DFT results

According to GGA-PBEsol, orthorhombic Ni3Cu (#47) has a magnetic moment of 1.53 μB per formula unit.
According to r²SCAN, orthorhombic VFe2B4 (#71) has a net moment of 0.00 μB per formula unit.
At the r²SCAN level, tetragonal TlLaTiO4 (#129) shows a magnetic moment per formula unit of 0.00 μB.
At the r²SCAN level, orthorhombic Te2V2O9 (#43) shows a net magnetic moment per formula unit of 0.00 μB.
According to r²SCAN, monoclinic Y2WO6 (#13) has a net magnetic moment per formula unit of 0.00 μB.
At the GGA-PBEsol level, cubic DyPtBi (#216) (remark: other calculations of this phase find no net moment) shows a magnetic moment of 4.85 μB/formula unit.
At the r²SCAN+rVV10 level, cubic Li3Zn (#225) shows a magnetic moment per formula unit of 0.00 μB.
According to GGA-PBE, monoclinic Fe3Ni3B2 (#4) has a total spin moment of 6.98 μB/formula unit.
According to r²SCAN, Mg3Zn2O5 (I4/mmm) has a magnetic moment of 0.00 μB per formula unit.
At the r²SCAN level, PtAsO4 (I41md) shows a magnetic moment per formula unit of 0.00 μB.
At the r²SCAN level, Mg3BiN (P63/mmc) (remark: the magnetic order is undecided) shows a net moment of 0.06 μB/formula unit.
At the r²SCAN level, Y2O2ICl (R3m) shows a magnetic moment of 0.00 μB/formula unit.
According to r²SCAN, orthorhombic ZnTa2O6 (#60) has a total spin moment of 0.00 μB/formula unit.
At the r²SCAN+rVV10 level, NbSiB (Cmcm) shows a magnetic moment of 0.00 μB per formula unit.
At the r²SCAN+rVV10 level, trigonal MgPt2Sn2 (#164) shows a net magnetic moment per formula unit of 0.00 μB.
At the GGA-PBEsol level, monoclinic LuCu6Ta7O22 (#5) shows a net moment per formula unit of 0.00 μB.